We ran r²SCAN on the Pt 4f photoelectron line of Y2IrPtSi4 (Amm2) (reference: platinum, in space group 225) and found that its binding energy EB (EF = 0) is 72.80 eV, its core-level binding energy shift is 1.73 eV, its core-level shift excluding final-state screening is 0.93 eV and its final-state contribution to the core-level shift is 0.80 eV. When the Pd 3d5/2 photoelectron line of orthorhombic palladium monosilicide is calculated with HSE06, the binding energy EB (EF = 0) is 335.47 eV.